DFT results

We ran r²SCAN on Mg2Ag3Zn [Cmmm] and found that its interband contribution to ε2 at 3 eV is 7.0 and its interband contribution to ε2 at 5 eV is 2.3.

We ran r²SCAN on Cu7ZnAl4 [P-1, #2] and found that its interband contribution to ε2 at 3 eV is 15 and its interband contribution to ε2 at 5 eV is 6.9.

We ran r²SCAN on Y2PtAu [Pmc21, #26] and found that its interband contribution to ε2 at 0.5 eV is 77, its interband contribution to ε2 at 0.75 eV is 52, its interband contribution to ε2 at 1 eV is 36, its interband contribution to ε2 at 1.25 eV is 23, its interband contribution to ε2 at 1.5 eV is 17 and its interband contribution to ε2 at 2 eV is 12.

When Ti6MoIr5 [Cmmm, #65] is calculated with r²SCAN, the interband contribution to ε2 at 0.5 eV is 46, the interband contribution to ε2 at 0.75 eV is 32, the interband contribution to ε2 at 1 eV is 26, the interband contribution to ε2 at 1.25 eV is 23, the interband contribution to ε2 at 1.5 eV is 24 and the interband contribution to ε2 at 2 eV is 33.

We ran r2SCAN+rVV10 on CaAu2Bi2 [P21/m, #11] and found that its interband contribution to ε2 at 0.5 eV is 38, its interband contribution to ε2 at 0.75 eV is 39, its interband contribution to ε2 at 1 eV is 37, its interband contribution to ε2 at 1.25 eV is 39, its interband contribution to ε2 at 1.5 eV is 31 and its interband contribution to ε2 at 2 eV is 22.

When Ta2Co [I4/mcm, #140] is calculated with r²SCAN, the interband contribution to ε2 at 0.5 eV is 89, the interband contribution to ε2 at 0.75 eV is 63, the interband contribution to ε2 at 1 eV is 45, the interband contribution to ε2 at 1.25 eV is 43, the interband contribution to ε2 at 1.5 eV is 41 and the interband contribution to ε2 at 2 eV is 27.

When Sr2Zn15Al2 [R-3m, #166] is calculated with r²SCAN, the interband contribution to ε2 at 0.5 eV is 121, the interband contribution to ε2 at 0.75 eV is 74, the interband contribution to ε2 at 1 eV is 53, the interband contribution to ε2 at 1.25 eV is 47, the interband contribution to ε2 at 1.5 eV is 45 and the interband contribution to ε2 at 2 eV is 43.

When Sr3Ga3Al2 [Cmcm, #63] is calculated with r²SCAN, the interband contribution to ε2 at 0.5 eV is 28, the interband contribution to ε2 at 0.75 eV is 22, the interband contribution to ε2 at 1 eV is 20, the interband contribution to ε2 at 1.25 eV is 25, the interband contribution to ε2 at 1.5 eV is 23 and the interband contribution to ε2 at 2 eV is 25.

When SrZn2Bi2 [I4/mmm, #139] is calculated with r2SCAN+rVV10, the interband contribution to ε2 at 3 eV is 15 and the interband contribution to ε2 at 5 eV is 5.4.

When YbAgBi [P63mc, #186] is calculated with r2SCAN+rVV10, the interband contribution to ε2 at 0.5 eV is 26, the interband contribution to ε2 at 0.75 eV is 17, the interband contribution to ε2 at 1 eV is 10, the interband contribution to ε2 at 1.25 eV is 10, the interband contribution to ε2 at 1.5 eV is 13 and the interband contribution to ε2 at 2 eV is 11.

When Au2ZnAl2 [Pmmn, #59] is calculated with r²SCAN, the interband contribution to ε2 at 0.5 eV is 40, the interband contribution to ε2 at 0.75 eV is 22, the interband contribution to ε2 at 1 eV is 19, the interband contribution to ε2 at 1.25 eV is 22, the interband contribution to ε2 at 1.5 eV is 18 and the interband contribution to ε2 at 2 eV is 18.

We ran r²SCAN on AgGa8Al2 [P4/mmm, #123] and found that its interband contribution to ε2 at 3 eV is 7.1 and its interband contribution to ε2 at 5 eV is 1.4.

We ran r²SCAN on NiPd2Te4 [C2/m, #12] and found that its interband contribution to ε2 at 3 eV is 7.9 and its interband contribution to ε2 at 5 eV is 5.2.

We ran r²SCAN on CaCdSn [P-62m, #189] and found that its interband contribution to ε2 at 0.5 eV is 4.6, its interband contribution to ε2 at 0.75 eV is 5.4, its interband contribution to ε2 at 1 eV is 8.2, its interband contribution to ε2 at 1.25 eV is 16, its interband contribution to ε2 at 1.5 eV is 37 and its interband contribution to ε2 at 2 eV is 35.

When YAuSnTe3 [Cmcm] is calculated with r2SCAN+rVV10, the interband contribution to ε2 at 0.5 eV is 0.00, the interband contribution to ε2 at 0.75 eV is 0.01, the interband contribution to ε2 at 1 eV is 1.3, the interband contribution to ε2 at 1.25 eV is 5.4, the interband contribution to ε2 at 1.5 eV is 11 and the interband contribution to ε2 at 2 eV is 20.

When Sc5PdCu4 [P4/mmm, #123] is calculated with r²SCAN, the interband contribution to ε2 at 3 eV is 7.1 and the interband contribution to ε2 at 5 eV is 9.2.